Computed values

## BaCoZnAs2 (No. 74), double counting: fixed, bands: r2scan, kelvin: 600
r2SCAN+DMFT at 600 K with a fixed double counting results
magnetic ions' share of the states at the poorer edge of the gap by DMFT, taken as 0 if there is no gap or a wide band sets it: 0.00 %

## Mn7Fe (No. 225)
PBEsol+DMFT at 600 K with a fixed double counting results
magnetic ions' share of the states at the poorer edge of the gap by DMFT, taken as 0 if there is no gap or a wide band sets it: 0.00 %

## ScHfMn3Co (No. 8), double counting: fixed, bands: pbesol, kelvin: 600
PBEsol+DMFT at 600 K with a fixed double counting results
magnetic ions' share of the states at the poorer edge of the gap by DMFT, taken as 0 if there is no gap or a wide band sets it: 0.00 %

## Ti5Co2AgC5 (No. 51), double counting: fixed, bands: pbesol, kelvin: 600
PBEsol+DMFT at 600 K with a fixed double counting results
magnetic ions' share of the states at the poorer edge of the gap by DMFT, taken as 0 if there is no gap or a wide band sets it: 0.00 %